First-principles data

Within r2SCAN, Ba2CaPbF8 (P4/mmm, no. 123) is found to have a cell volume V (Z = 1) of 209.6 Å³.

ThAl2Si2 (P4/mmm, no. 123) was studied in r2SCAN, where its cell volume V (Z = 1) equals 92.70 Å³.

Cs4SrCaMg2Bi4 (P1, no. 1) was studied in SevenNet-0 (machine-learned potential) (remark: doubtful: it relaxed to a cell whose proportions differ from the given one's by over 8%), where its cell volume V equals 1068 Å³ and its number of formula units Z equals 2.

Within PBE+D3(BJ), Sn5CdO6 (Pmm2, no. 25) is found to have a cell volume V (Z = 1) of 205.3 Å³.

Within MACE-MPA-0 (machine-learned potential), MnAu2In (Pmmm) is found to have a cell volume V (4 atoms) of 73.96 Å³.

Be7NbO9F (P2) was studied in LDA, where its cell volume V equals 281.5 Å³ and its number of atoms in the cell equals 36.

SnSe (P42/mmc) was studied in r2SCAN, where its cell volume V (4 atoms) equals 120.9 Å³ and its volume per atom equals 30.21 Å³.

Within r2SCAN, Cu5ScO4 (P-3m1, no. 164) is found to have a cell volume V of 1030 Å³ and a number of atoms in the cell of 80.